Q: What does PET-OMAD-S+D3(BJ) (machine-learned potential) give for cubic perovskite rubidium magnesium trichloride ((110) plane strained biaxially by +1%, remaining dimensions unchanged) (remark: without LO-TO splitting)?
A: The highest zone-center phonon is 297 cm⁻¹.

Q: What does rVV10 give for CuSnS3 in R-3 (-2.25% uniaxial strain along [0001], other dimensions held) (remark: without LO-TO splitting)?
A: The highest zone-center phonon is 324 cm⁻¹.

Q: What does PBEsol give for SnCGeSi$_{5}$ in Pmm2 (strained +6.75% in shear between [001] and [010]) (remark: without LO-TO splitting)?
A: The highest zone-center phonon is 677 cm⁻¹.

Q: What does rVV10 give for ZrMoSe3Te in P3m1 (+4.5% shear strain between [1-100] and [0001]) (remark: without LO-TO splitting)?
A: The highest zone-center phonon is 277 cm⁻¹.